Compound	Symmetry	Case	Theory	Remark	Surface energy σ [J m⁻²]
CaFe2O(BO3)2	R32	(10-14) surface, ending in O over Fe	r2SCAN+U	-	0.69
(11-1)-oriented Ag3SbTe4 surface	#12	-	r2SCAN+rVV10	-	0.50
(112)-oriented AlIrOsSi3 surface	#41	-	DFT-r2SCAN	may be polar	2.01
Mg3TiO4	Pm-3m	(211) surface	DFT-r2SCAN	-	1.15
(11-20)-oriented Al3InSb4 surface	#156	-	r2SCAN+rVV10	-	0.62
(10-2)-oriented PtAgO2 surface	#10	-	DFT-r2SCAN	may be polar	1.01
Ba2MgAl2As4	C2/m	(100) surface, ending in As over Al	r2SCAN+rVV10	-	0.84
(100)-oriented AlVO3 surface	#11	slab thickness = 4.9 Å	DFT-r2SCAN	not the ground state	1.55
(001)-oriented HfSi surface	#63	HfSi-terminated, with HfSi beneath	DFT-r2SCAN	-	1.93
(103)-oriented Ag6BaGe2 surface	#123	-	r2SCAN+rVV10	-	1.03
(151)-oriented AlPt5Zr surface	#65	-	DFT-r2SCAN	-	1.87
(111)-oriented Ni23Y6 surface	#225	-	DFT-r2SCAN	-	1.88
(102)-oriented GaCuSi2As4 surface	#121	-	DFT-r2SCAN	-	0.74
(310)-oriented cubic perovskite PaKO3 surface	-	-	DFT-r2SCAN	-	1.12
(110)-oriented WTaFeMnPb2Sr2O12 surface	#9	-	DFT-r2SCAN	-	0.75
(103)-oriented Al3CuPr surface	#107	-	DFT-r2SCAN	-	1.48
(010)-oriented PtV5 surface	#12	-	DFT-r2SCAN	-	2.97
NaAuSn2Cl6	Pa-3	(210) surface	DFT-r2SCAN	-	0.15
(20-1)-oriented V3Te4 surface	#12	Te-terminated, with VTe beneath	DFT-r2SCAN	-	0.25
(100)-oriented In4Se3S2 surface	#12	terminated by half a plane of Se, with In beneath	r2SCAN+rVV10	-	0.32
(10-3)-oriented Mg5TeSe3S surface	#4	-	DFT-r2SCAN	-	0.48
BeGeN2	Pna21	(120) surface	DFT-r2SCAN	-	2.09
(110)-oriented Bi2O2S surface	#58	-	DFT-r2SCAN	perhaps lowered by a distortion	0.56
(010)-oriented AlSc5 surface	#65	Sc-terminated, with Sc and ScAl beneath	DFT-r2SCAN	-	1.29